Simulation summary

monoclinic K2Zn2MnTe4 (C2/m) was studied in r2SCAN+rVV10, where its K 3p orbital occupancy per atom equals 6.0, its barycentre of the filled part of the K 3p band referenced to the valence band edge Ev equals -14.88 eV, its Zn 3d orbital occupancy per atom equals 10, its barycentre of the filled part of the Zn 3d band referenced to the valence band edge Ev equals -7.68 eV, its Mn 3d orbital occupancy per atom equals 5.4 and its barycentre of the filled part of the Mn 3d band referenced to the valence band edge Ev equals -3.69 eV. a CuSe2 (010) (Pnnm)/Nd2O3 (0001) (P-3m1) stack was studied in r2SCAN+rVV10 (remark: this method failed a lab check: work of separation), where its interfacial work of separation equals 0.38 J/m^2. Within r2SCAN meta-GGA, YNiAl2 (Cmcm) is found to have a modulus of rigidity (G) of 64.2 GPa, a Young modulus of 158 GPa, a Poisson's ratio of 0.23, a volumetric mass density of 4.72 g/cc, a B of 95.5 GPa and a universal anisotropy index (5G_V/GR + KV/KR − 6) of 0.43. GeO (Pmn21) was studied in HSE06 hybrid DFT, where its calculated minimum vertical band gap equals 2.799 eV. orthorhombic PtSeO4 (Cmcm) (at 5 GPa) was studied in r2SCAN meta-GGA, where its calculated minimum vertical band gap equals 0.750 eV. Within r2SCAN meta-GGA, orthorhombic BaRh2AsP (Cmcm) is found to have a principal EFG component Vzz at the Ba site of -8.38 ×10²¹ V/m², a Ba-site field-gradient asymmetry parameter of 0.03, a Ba quadrupolar coupling magnitude of 47.8 MHz, a Ba NQR frequency ν_NQR (highest line) of 23.9 MHz, a principal EFG component Vzz at the Rh site of 4.12 ×10²¹ V/m² and a Rh-site field-gradient asymmetry parameter of 0.89. Within r2SCAN meta-GGA, orthorhombic Ga3AlP2As2 (Pmm2) (at 1.5 GPa) is found to have a longest Ga bond length in the first coordination shell of 2.424 Å and a relative volume change of -1.772 %. AgInO(SO4) (C2/c) was studied in r2SCAN shifted to the HSE06 gap, where its direct absorption onset at α = 1 μm⁻¹ equals 3.99 eV, its calculated absorption threshold measured from the band-gap energy equals 0.57 eV, its direct absorption onset at α = 10 μm⁻¹ equals 6.32 eV, its absorption coefficient at 589 nm from direct transitions equals 0.00 per μm and its η_max of an ideal 0.5 μm thick solar cell (direct transitions only) equals 0.3 %. The Sn vacancy in rhombohedral SnGeTe2 (R3m) was studied in HSE06 hybrid DFT, where its (0/−1) charge transition level above the VBM equals 0.00 eV, its (0/−1) charge transition level below the CBM equals 0.28 eV, its (−1/−2) charge transition level above the VBM equals 0.03 eV and its (−1/−2) charge transition level below the CBM equals 0.25 eV. Within r2SCAN meta-GGA, the 193Ir Mössbauer resonance in monoclinic Y2IrGa (P21/m) is found to have a δIS (Ir, rel. to Ir metal) of 1.79 mm/s. Within r2SCAN meta-GGA, LaVO4 (P21/c) is found to have an energy offset between the first and second valence bands of 0.05 eV. Within r2SCAN meta-GGA, Pa2CrSi2 (Immm) (remark: the magnetic order is undecided) is found to have an energy gain of the FM state over the most stable alternative spin configuration of -3 meV per magnetic atom. a Ga (001) (Cmce)/SnO (001) (P4/nmm) stack was studied in r2SCAN+rVV10, where its minimum distance across the interface d_min equals 2.84 Å and its interfacial dipole energy equals 0.35 eV. Within r2SCAN meta-GGA, cubic NdTl3 (Pm-3m) is found to have an elastic stiffness C11 of 76.1 GPa, an elastic stiffness C12 of 41.8 GPa and an elastic stiffness C44 of 23.2 GPa. Within HSE06 hybrid DFT, the orthorhombic Rh3Ni(110) surface (Pmmm) (8.6 Å film) (remark: doubtful: it includes the strain energy of another functional's geometry) is found to have a surface energy σ of 2.15 J/m^2. monoclinic K3TlTh2S6 (C2/m) was studied in r2SCAN+rVV10, where its mean Bader charge on potassium atoms equals 0.81 e, its mean Bader charge on thallium atoms equals 0.54 e, its mean Bader charge on thorium atoms equals 2.35 e and its mean Bader charge on sulfur atoms equals -1.28 e.